[DFT (r2SCAN)] K2MgMoO2(AsO4)2 (P1), (110) surface, on: cation: ΔE_ads(H2O) at a metal/metalloid cation site = -1.23 eV, ΔE_ads(NH3) at a metal/metalloid cation site = -1.29 eV, ΔΔE_ads(H2O − NH3) at a metal/metalloid ion site = 0.06 eV